Computed values

1. MgSn2Bi2 (space group Cmc21): MACE-MPA-0 (machine-learned potential) unit-cell volume (20 atoms) 583.0 Å³